Within r²SCAN+rVV10, amorphous Al77Zr23 oxide (remark: a learned potential made the glass) is found to have a Cahill-Pohl minimum thermal conductivity at 300 K of 1.3 W/(m K), a Cahill-Pohl minimum thermal conductivity at high temperature of 1.7 W/(m K), a longitudinal speed of sound of 7.11 km/s and a transverse speed of sound of 3.91 km/s. Within r²SCAN+rVV10, a-Si$_{0.63}$C$_{0.1}$N$_{0.27}$ (ρ = 2.537 g/cm³) (remark: a learned potential made the glass) is found to have a Cahill-Pohl minimum thermal conductivity at 300 K of 1.3 W/(m K), a Cahill-Pohl minimum thermal conductivity at high temperature of 1.7 W/(m K), a longitudinal speed of sound of 8.42 km/s and a transverse speed of sound of 5.03 km/s.